Calculations on a neutral calcium vacancy defect (site 1 of 3) in monoclinic Ca5MnSe6 (C2/m) (36-site supercell, all Δμ = 0 relative to the elemental phases) with HSE06 (remark: doubtful: it includes the strain energy of another functional's geometry) yield a formation energy of 6.60 eV.

Calculations on a neutral strontium vacancy defect in tetragonal SrFe2P4 (I4/mmm) (28-site supercell, all Δμ = 0 relative to the elemental phases) with N12 (remark: doubtful: it includes the strain energy of another functional's geometry) yield a formation energy of 3.22 eV.